{"formula": "TiPtGe", "sg": "P-6m2", "xc": "r²SCAN", "lattice parameter a [Å]": 4.306, "c-axis lattice parameter [Å]": 2.868, "density ρ [g/cm3]": 11.38, "average distance from each atom to its closest neighbor [Å]": 2.613, "average nearest-neighbor distance around Pt (CN = 3) [Å]": 2.486}
{"formula": "ZnTiNb2O8", "sg": "P2", "xc": "r2SCAN shifted to the HSE06 gap", "photon energy at which the direct absorption coefficient reaches 1 μm⁻¹ [eV]": 4.23, "calculated onset energy in excess of the band gap Eg [eV]": 0.10, "photon energy at which the direct absorption coefficient reaches 10 μm⁻¹ [eV]": 4.59, "linear absorption coefficient (direct transitions, 589 nm) [per μm]": 0.00, "ideal solar cell efficiency η (thickness L = 0.5 μm, direct absorption) [%]": 0.0}
{"formula": "monoclinic CsCr₅Se₈", "sg": "C2/m", "case": "300 K", "xc": "r²SCAN", "lattice thermal conductivity along the a axis within a single 100 nm grain [W/(m·K)]": 1.6, "intragrain lattice thermal conductivity along b for a grain size of 100 nm [W/(m·K)]": 4.5, "lattice thermal conductivity κL of an individual 100 nm crystallite along the c axis [W/(m·K)]": 1.2}
{"formula": "γ-cuprous chloride", "xc": "DFT-LDA", "formation energy [eV per atom]": -0.54, "experiment": "formation enthalpy -137.2 kJ/mol (nantokite, 298 K)"}